DFT results

[HSE06 + spin-orbit coupling] junction between In0.0625Al0.875Ga0.0625N and Al0.4375Ga0.5625N, strained to AlN (0001) (remark: this method failed a lab check: barrier for holes): hole barrier from the first layer into the second = -0.234 eV
[DFT-r2SCAN] Fe3Pd12W (P4/mmm, No. 123): sizes of spin moments (with spin-orbit coupling, Fe) = 3.63 μB
[DFT-r2SCAN] InNi2RhSc4 (R-3m, No. 166): formation energy = -0.6 eV per atom
[r2SCAN+rVV10] Rb3Pu2ZrSe6 (C2/m): nearest neighbours (Zr–Se) = 2.75 Å, nearest neighbours (Pu–Se) = 2.94 Å, nearest neighbours (Rb–Se) = 3.35 Å
[SevenNet-l3i5 (machine-learned potential)] In3KP2Te2 (P-4m2, No. 115) (remark: without LO-TO splitting): highest zone-center phonon = 316 cm⁻¹
[DFT-r2SCAN] Ir3Rh3Ti2 (Pmmm, No. 47): interband ε2 (3 eV) = 36, interband ε2 (5 eV) = 7.5
[DFT-r2SCAN] MgPb3S6Sn2 (P3m1, No. 156), (0001) biaxial strain, ε = -0.5%: energy relative to the unstrained cell = 0.383 meV/atom, mean in-plane stress, positive in tension = -0.465 GPa
[DFT-r2SCAN] La4PtSn3 (Pmm2): states at the Fermi level per eV per atom of its element (La 5d) = 0.79, states at the Fermi level per eV per atom of its element (La 4f) = 0.070, states at the Fermi level per eV per atom of its element (Pt 5d) = 0.13, states at the Fermi level per eV per atom of its element (Sn 5s) = 0.011, states at the Fermi level per eV per atom of its element (Sn 5p) = 0.34